r²SCAN predicts that the (211) surface plane of KO3 (potassium oxide) (I4/mcm) (terminated by O over 2 K) has a γ_surf of 0.20 J/m2.
r²SCAN predicts that the (10-10) surface plane of RbK2I3 (rubidium potassium iodide) (P-3m1) (13.1 Å thick layer) has a γ_surf of 0.30 J/m2.